With MACE-MPA-0 (machine-learned potential), we obtain for Cu$_{3}$Mo [Pm$\bar{3}$n] a unit cell volume (Z = 2) of 106.4 Å³.

Calculations on Sr2NbHfO6 [P4/mmm, no. 123] with MACE-MPA-0 (machine-learned potential) yield a volume of the unit cell of 139.3 Å³ and a number of atoms in the cell of 10.